First-principles data

When NiBaAs2 (Fmm2, orthorhombic) is calculated with r²SCAN, the conventional cell volume (32 atoms) is 758.4 Å³.

We ran HSEsol on In3CsTe4 (C2/c, monoclinic) and found that its conventional cell volume is 2590 Å³ and its number of formula units Z is 8.

When CuNi2B (C2/m, monoclinic) is calculated with r²SCAN, the conventional cell volume (16 atoms) is 152.0 Å³.

When MgLiNaTe2 (Cm, monoclinic) is calculated with PET-MAD-S 1.6+D3(BJ) (machine-learned potential), the conventional cell volume is 270.5 Å³ and the number of formula units Z is 2.

When Sc3AlGa2N6 (C2/m) is calculated with PBE, the conventional cell volume (Z = 2) is 250.5 Å³.

We ran PET-OMat-S (machine-learned potential) on B7NSb6 (I-4m2, tetragonal) and found that its conventional cell volume is 461.0 Å³, its number of formula units Z is 2 and its volume per atom is 16.46 Å³.

We ran r2SCAN+rVV10 on IrAuSe4 (P2/m, monoclinic) and found that its conventional cell volume (6 atoms) is 129.4 Å³ and its volume per atom is 21.56 Å³.

When Mo11V (Immm, orthorhombic) is calculated with r²SCAN, the conventional cell volume (24 atoms) is 370.3 Å³.

We ran rigid-ion Morse (force field) on monoclinic ZrO2 (P21/c) and found that its conventional cell volume (Z = 4) is 141.6 Å³.

We ran HSE06 on Ba3Al2Sb4 (Pnnm) and found that its conventional cell volume is 662.8 Å³, its number of atoms in the cell is 18 and its volume per atom is 36.82 Å³.

We ran TPSS on cubic SnSrO3 and found that its conventional cell volume is 68.75 Å³, its number of formula units Z is 1 and its volume per atom is 13.75 Å³.

We ran r2SCAN+rVV10 on Sn2InTl2Cl7 (Imm2, orthorhombic) and found that its conventional cell volume (24 atoms) is 802.8 Å³.

When RuSi2 (I4/mcm, tetragonal) is calculated with SevenNet-0 (machine-learned potential), the conventional cell volume (Z = 4) is 172.7 Å³ and the volume per atom is 14.39 Å³.

When L12 ScIr3 (Pm-3m) is calculated with PBEsol, the conventional cell volume (4 atoms) is 59.10 Å³.

When Al2Ru3Ce5 (I2_13, cubic) is calculated with r²SCAN, the conventional cell volume is 904.4 Å³ and the number of formula units Z is 4.

We ran r2SCAN+rVV10 on Bi2Ca2TeCl5 (P-3m1, trigonal) and found that its conventional cell volume is 601.4 Å³ and its number of atoms in the cell is 20.

When AlCu2Pt3 (Cmmm, orthorhombic) is calculated with HISS, the conventional cell volume is 326.8 Å³ and the number of formula units Z is 4.

We ran r²SCAN on Zn2CdZr4 (Cmmm, orthorhombic) and found that its conventional cell volume (14 atoms) is 276.8 Å³.

When NbMoO4 (P21/c) is calculated with PBE, the conventional cell volume is 130.3 Å³, the number of formula units Z is 2 and the volume per atom is 10.86 Å³.

We ran EAM (force field) on Ag3AlCu12 (Immm, orthorhombic) (remark: doubtful: it relaxed to a cell whose proportions differ from the given one's by over 8%) and found that its conventional cell volume (32 atoms) is 431.2 Å³ and its volume per atom is 13.47 Å³.

When 2H-SnS2 is calculated with r2SCAN+D3(BJ), the conventional cell volume is 68.80 Å³, the number of formula units Z is 1 and the volume per atom is 22.93 Å³.

When Al3CoPt2 (P4/mmm, tetragonal) is calculated with r²SCAN, the conventional cell volume is 79.92 Å³ and the number of atoms in the cell is 6.

When WTa5N6 (Pmm2, orthorhombic) is calculated with PET-OMAD-S (machine-learned potential), the conventional cell volume is 126.5 Å³ and the number of atoms in the cell is 12.

We ran PET-MAD-S 1.6 (machine-learned potential) on TiWSi2 (P-6m2, hexagonal) (remark: doubtful: it relaxed to a cell whose proportions differ from the given one's by over 8%) and found that its conventional cell volume is 60.90 Å³, its number of atoms in the cell is 4 and its volume per atom is 15.23 Å³.